Simulation summary

When cubic Co₇Al (Fm3̄m) is calculated with r²SCAN, the unit-cell volume is 355.4 Å³ and the number of atoms in the cell is 32.
When tetragonal BeInAlTe₄ (I4̄) is calculated with PBEsol, the volume of the conventional unit cell (14 atoms) is 419.6 Å³.
When CrBr3 (R-3) is calculated with BEEF-vdW, the cell volume V (hexagonal axes) is 717.8 Å³ and the number of atoms in the cell is 24.
When hexagonal InVSe₂ (P6̄m2) is calculated with LDA, the unit cell volume is 80.82 Å³ and the number of formula units Z is 1.
When PdHg2 (I4/mmm) is calculated with r2SCAN+rVV10, the unit-cell volume (6 atoms) is 114.2 Å³.
When hauerite (MnS₂) (Pa3̄) is calculated with RPBE, the unit-cell volume is 229.1 Å³ and the number of formula units Z is 4.
We ran r2SCAN+D4 on rhombohedral Bi₂Te₃ (R3̄m) and found that its unit cell volume (hexagonal axes) is 529.3 Å³, its number of formula units Z is 3 and its volume per atom is 35.29 Å³.
When cubic KTaO₃ is calculated with PBEsol, the cell volume (5 atoms) is 63.29 Å³.
When bcc SF₆ (Im3̄m) is calculated with PET-OMAD-S+D3(BJ) (machine-learned potential), the volume of the unit cell is 206.1 Å³ and the number of formula units Z is 2.
We ran PBEsol on NiAs-type BiPt and found that its volume of the conventional unit cell (4 atoms) is 90.52 Å³.
When Ca8Pd6CuAg (Fmm2) is calculated with PET-OMAD-S (machine-learned potential), the conventional cell volume is 1469 Å³ and the number of atoms in the cell is 64.
When orthorhombic GaSeBr (Pnma) is calculated with r2SCAN+rVV10, the volume of the unit cell (12 atoms) is 327.4 Å³.